First-principles data

We ran r2SCAN meta-GGA on Y₃Zn₄Al₂ (C2/m, #12) and found that its resistivity times mean free path along worst axis is 18.6 ×10⁻¹⁶ Ω m².